DFT results

crystal	symmetry	functional	remark	result
Al$_6$Cd$_2$Te$_{11}$	C2	r2SCAN+rVV10	-	unit cell volume 1214 Å³; number of atoms in the cell 38; volume per atom 31.95 Å³
InScYN$_3$	P4/nmm	DFT (r2SCAN)	-	unit cell volume 155.7 Å³; number of atoms in the cell 12
NaGaP	P-3m1	DFT (r2SCAN)	-	unit cell volume 145.4 Å³; number of atoms in the cell 6
Nb2Ge	I4/mcm	DFT (r2SCAN)	-	unit cell volume 204.4 Å³; number of formula units Z 4
PbCsI$_2$Br	P4/mmm	DFT (LDA)	-	unit cell volume (Z = 1) 219.7 Å³; volume per atom 43.93 Å³
Mg$_5$Eu	Cmmm	HSE12s	not the ground state	unit cell volume 318.9 Å³; number of formula units Z 2
RuPdCo2Ge4	Pm	PET-OMat-S (machine-learned potential)	-	unit cell volume 116.9 Å³; number of atoms in the cell 8
CdPb$_4$Se$_5$	I4/m	GFN1-xTB (tight binding)	-	unit cell volume 515.4 Å³; number of atoms in the cell 20
ZnCdO$_2$	P3m1	SevenNet-0 (machine-learned potential)	-	unit cell volume 233.7 Å³; number of formula units Z 4
C15 Co$_2$Nb	Fd$\bar{3}$m	DFT (r2SCAN)	-	unit cell volume 296.8 Å³; number of atoms in the cell 24; volume per atom 12.37 Å³
MoLi$_3$O$_4$	Pc	r2SCAN+U	-	unit cell volume 147.0 Å³; number of formula units Z 2
VTaC	P3m1	DFT (PBE)	-	unit cell volume 37.35 Å³; number of atoms in the cell 3
K	Im-3m	r2SCAN0	-	unit cell volume 153.9 Å³; number of atoms in the cell 2
Fe$_3$Re$_2$Nb$_2$	P6/mmm	DFT (r2SCAN)	-	unit cell volume (Z = 1) 99.47 Å³
bütschliite K$_2$CaC$_2$O$_6$	-	HSE06+D3	-	unit cell volume (hexagonal axes) 442.2 Å³; number of formula units Z 3
Mg6Tl2N	Fm-3m	r2SCAN+D3(BJ)	-	unit cell volume 671.8 Å³; number of formula units Z 4